DFT results

BaTiNb2O8 (C2/m) by r2SCAN -> formation energy -3.1 eV per atom